Calculated properties

AlNi6Ti5 (space group Immm, no. 71)
functional: r2SCAN meta-GGA
mean atomic volume: 13 Å^3/atom

GaRhFeZr (space group F-43m, no. 216)
functional: HSE06 hybrid DFT
remark: doubtful
theoretical bandgap energy: 0.9 eV

Zr2Ni9Ge (space group P4/mmm)
functional: r2SCAN meta-GGA
DOS(EF): 0.16 per eV per atom

SrMg2Rh (space group Cmcm), Li substituting for Mg, 1 in 16
functional: HSE06 hybrid DFT
density of states within about 0.4 eV of the Fermi energy: 0.410 states/eV per atom

hexagonal CoO
functional: r2SCAN+U
B/G: 4.15
vl: 6.05 km s⁻¹
vt: 2.58 km s⁻¹
Debye velocity: 2.92 km s⁻¹
T_Debye: 380 K
minimum lattice thermal conductivity κ_min: 1.2 W/(m K)
expt.: CoO (Fm-3m): Debye temperature = 517 K (298 K, from elastic constants); CoO (rock salt, Fm-3m): longitudinal speed of sound = 6.541 km/s (single crystal, 295 K, Hill average from single-crystal constants, ultrasonic pulse), transverse speed of sound = 3.348 km/s (single crystal, 303 K, Hill average from single-crystal constants, ultrasonic pulse)

Sc6Pd2Si (space group P-62m)
functional: r2SCAN meta-GGA
Bader volume averaged over Sc sites: 13.6 Å^3
Bader volume averaged over Pd sites: 34.4 Å^3
Bader volume averaged over Si sites: 34.6 Å^3

CsBa2Mn2H11 (space group I4/mmm)
functional: r2SCAN meta-GGA
magnetic polarization J: 0.37 T
spin polarization of the density of states at the Fermi level: 100 %

In5PdSr (space group P4/mmm, no. 123)
functional: r2SCAN meta-GGA
size of the Pd NMR quadrupolar coupling CQ: 11.5 MHz
highest-frequency Pd NQR line: 3.44 MHz

BaB2S4 (space group Cc, no. 9)
functional: r2SCAN meta-GGA
remark: signs depend on the cell's orientation
lattice contribution to the linear electro-optic coefficient r21: 0.80 pm/V
lattice contribution to the linear electro-optic coefficient r62: 0.68 pm/V
lattice contribution to the linear electro-optic coefficient r13: 0.78 pm/V
lattice contribution to the linear electro-optic coefficient r11: -1.03 pm/V
lattice contribution to the linear electro-optic coefficient r51: 0.66 pm/V
lattice contribution to the linear electro-optic coefficient r53: -0.44 pm/V

MgSe (space group P42/mnm, no. 136)
functional: PET-OMAD-S (machine-learned potential)
mean atomic volume: 27 Å^3/atom

Al2InNaBr8 (space group P-3m1, no. 164)
functional: HSE06 hybrid DFT
theoretical Eg (direct): 4.67 eV
theoretical fundamental gap including spin–orbit effects: 4.22 eV

Ti3TaAl2C2 (space group P3m1)
functional: r2SCAN meta-GGA
ε″ (interband, 0.5 eV): 38
ε″ (interband, 0.75 eV): 32
ε″ (interband, 1 eV): 28
ε″ (interband, 1.25 eV): 24
ε″ (interband, 1.5 eV): 20
ε″ (interband, 2 eV): 14

AlBa2LiS4 (space group P21/m, no. 11)
functional: r2SCAN+rVV10
electric field gradient Vzz at Li: -0.094 ×10²¹ V/m²
EFG asymmetry parameter η at the Li site: 0.11
size of the Li NMR quadrupolar coupling CQ: 0.091 MHz
highest-frequency Li NQR line: 0.046 MHz
electric field gradient Vzz at Al: 0.45 ×10²¹ V/m²
EFG asymmetry parameter η at the Al site: 0.56

Ni2BaGe2 (space group I4/mmm, no. 139)
functional: r2SCAN meta-GGA
Fermi-level DOS projected onto Ba 5d orbitals (per eV per Ba atom): 0.32
Fermi-level DOS projected onto Ni 3d orbitals (per eV per Ni atom): 0.55
Fermi-level DOS projected onto Ge 4s orbitals (per eV per Ge atom): 0.044
Fermi-level DOS projected onto Ge 4p orbitals (per eV per Ge atom): 0.45

TiHfMg (space group P4/nmm, no. 129)
functional: r2SCAN meta-GGA
net magnetization: 0.0 Bohr magnetons per atom

Ni8Co2Li (space group C2/m, no. 12)
functional: PBEsol+DMFT at 600 K with a fixed double counting, paramagnetic
DMFT-calculated electronic gap of the paramagnet: 0.0 eV
DMFT mass renormalization: 2.29
γ_DMFT per f.u.: 191.1 mJ/(mol K²)
largest instantaneous local magnetic moment along one axis from DMFT: 1.70 μB
largest long-lived local moment along one axis in paramagnetic DMFT: 1.12 μB

a-O62.5Al25Hf12.5, iron on the aluminum site
functional: HSE06 hybrid DFT
remark: this method missed its lab check; a learned potential made the glass
trap level σ over sites (vertical transition +1 → 0, energies from Ev): 0.28 eV
trap level σ over sites (vertical transition 0 → -1, energies from Ev): 0.13 eV
trap level σ over sites (vertical transition -1 → 0, energies from Ev): 0.30 eV
trap level σ over sites (vertical transition -2 → -1, energies from Ev): 0.39 eV

Cd2BiSbO6 (space group R-3)
functional: r2SCAN+D3(BJ)
mean atomic volume: 14 Å^3/atom

Ca2La4Pb2ON (space group I4/mmm), on the lattice of Ca2La4Sn2ON
functional: DFT (PBEsol)
remark: without LO-TO splitting
highest phonon wavenumber at q = 0 (without LO–TO splitting): 356 1/cm

Sn2Ge3S2Se3 (space group Cm, no. 8), (010) facet, 5.9 Å thin film
functional: DFT (PBEsol)
E_vac − E_CBM: 4.1 eV

AlTcHf2 (space group Fm-3m, no. 225), (310) facet
functional: r2SCAN meta-GGA
surface energy per unit area: 2.2 J/m^2

Cu3Mo2O10H2 (space group P21/c, no. 14)
functional: r2SCAN+U
mean net atomic charge of Cu from Bader analysis: 1.33 e
mean net atomic charge of Mo from Bader analysis: 2.77 e
mean net atomic charge of O from Bader analysis: -1.08 e
mean net atomic charge of H from Bader analysis: 0.62 e

Al2Pd2La (space group I4/mmm, no. 139)
functional: r2SCAN meta-GGA
volume-normalised absorption cross-section of a small spherical particle in water over 400–700 nm: 36 μm²/μm³
volume-normalised absorption cross-section of a small spherical particle in water over 700–1350 nm: 3.9 μm²/μm³

InAl2P2Bi (space group Cm)
functional: DFT-LDA
lowest ω_opt(Γ) (< 0 if imaginary): 51.45 1/cm

Co2IrNb (space group P4/mmm, no. 123), under biaxial strain of +1.6% in the (110) plane, other dimensions fixed
functional: N12
density of states within about 0.2 eV of the Fermi energy: 0.871 states/eV per atom
average Fermi velocity: 3.039 10⁵ m/s
direction-averaged ωp: 4.593 eV
direction-averaged ρλ: 9.819 10⁻¹⁶ Ω m²
E_strained − E_unstrained: 11.19 meV/atom
average of the two in-plane principal stresses (tension taken as positive): 9.396 GPa

PuAg2Rb2Se4 (space group C2/m, no. 12)
functional: r2SCAN+rVV10
electron DOS effective mass: 8.5 m₀
300 K effective density of conduction-band states NC: 6.2e+20 per cm³
E(next same-spin CB) − E(lowest CB): 0.08 eV
hole mass: 1.2 m₀
m*_DOS,h: 2.4 m₀
effective density of states at the valence band edge at 300 K: 9.6e+19 per cm³

Bi4Mg5Ca (space group P-3m1, no. 164)
functional: r2SCAN meta-GGA
remark: without LO-TO splitting
highest phonon wavenumber at q = 0 (without LO–TO splitting): 240 1/cm

Ir2CaP2 (space group P3221, no. 154), hydrogen interstitial
functional: HSE06 hybrid DFT
(0/+1) level relative to the valence band maximum: 0.72 eV
(0/+1) level's depth below the conduction band minimum: 0.00 eV

Sn4ZnMg3Ba2 (space group P-4m2, no. 115)
functional: r2SCAN meta-GGA
ε″ (interband, 3 eV): 18
ε″ (interband, 5 eV): 4.7

In2ZnTe3S (space group P1, no. 1)
functional: r2SCAN and r2SCAN+rVV10
largest component of the Pockels tensor: 7.66 pm/V
largest EO figure of merit n³r: 182 pm/V
maximum electro-optic figure of merit n³r/ε (ε along the field): 15.8 pm/V

SnHfO4 (space group Cmmm, no. 65), under biaxial strain of -2.25% in the (100) plane, other dimensions fixed
functional: r2SCAN meta-GGA
mean NN distance: 2.039 Å
shortest O–X distance (X in the first shell): 2.032 Å

ScSe2 (space group C2/m, no. 12)
functional: HSE06 + spin-orbit coupling
Seebeck coefficient S of the undoped material in its most conductive direction at 900 K: -314 μV/K
thermoelectric power of the undoped crystal along its second-best conducting axis at 900 K: -158 μV/K